Computed values

| Compound | Symmetry | Theory | Remark | Result |
|---|---|---|---|---|
| monoclinic GaBiS3 | P21/m, no. 11 | DFT-HSE06 | - | volume of the unit cell 243.3 Å³; number of formula units Z 2; volume per atom 24.33 Å³ |
| cubic TiMoCoPt | F-43m, no. 216 | EAM (force field) | not the ground state | volume of the unit cell (16 atoms) 240.2 Å³ |
| tetragonal SrPt2GaAl | I-4m2, no. 119 | rev-vdW-DF2 | - | volume of the unit cell 200.1 Å³; number of atoms in the cell 10 |
| monoclinic Ag2PbCl4 | C2/m, no. 12 | WC | - | volume of the unit cell (14 atoms) 369.1 Å³; volume per atom 26.37 Å³ |